crystal  symmetry  system  functional  result
Hf3V2C3N2  I4/mmm  on the lattice of Hf3Nb2C3N2  HSE06  D(E) averaged from about 0.2 eV below to about 0.2 eV above E<sub>F</sub> 0.338 states/eV per atom
Sn<sub>2</sub>CuIn  #123  on the lattice of Ag2CuIn  r2SCAN-L  D(E) averaged from about 0.2 eV below to about 0.2 eV above E<sub>F</sub> 0.366 states/eV per atom
B19 MoRh  -  +3% shear strain between [100] and [001]  PBEsol  D(E) averaged from about 0.2 eV below to about 0.2 eV above E<sub>F</sub> 0.754 states/eV per atom; mean Fermi velocity ⟨v<sub>F</sub>⟩ 5.057 10⁵ m/s; strain energy 5.342 meV atom⁻¹; τ 4.026 GPa
LaRh<sub>2</sub>P<sub>2</sub>  #139  -  HSE06  D(E) averaged from about 0.2 eV below to about 0.2 eV above E<sub>F</sub> 0.504 states/eV per atom; elastic stiffness coefficient c<sub>11</sub> 259.4 GPa; elastic stiffness coefficient c<sub>12</sub> 131.6 GPa; elastic stiffness coefficient c<sub>13</sub> 81.97 GPa; elastic stiffness coefficient c<sub>33</sub> 107.3 GPa; elastic stiffness coefficient c<sub>44</sub> -34.76 GPa
(110)-oriented TiNbSi<sub>4</sub> surface  #22  4.1 Å film  PBEsol  D(E) averaged from about 0.2 eV below to about 0.2 eV above E<sub>F</sub> 0.747 states/eV per atom
Co<sub>2</sub>NiGe  #123  -  HSE06  D(E) averaged from about 0.2 eV below to about 0.2 eV above E<sub>F</sub> 0.287 states/eV per atom; degree of spin polarisation around E<sub>F</sub> -12.11 %; largest atomic spin magnetic moment 2.226 μ_B
Zr<sub>6</sub>C<sub>2</sub>O  #162  -  HSE06  D(E) averaged from about 0.2 eV below to about 0.2 eV above E<sub>F</sub> 0.706 states/eV per atom
TiTa2Si2C5  P3m1  -  r2SCAN+SOC  D(E) averaged from about 0.2 eV below to about 0.2 eV above E<sub>F</sub> 0.325 states/eV per atom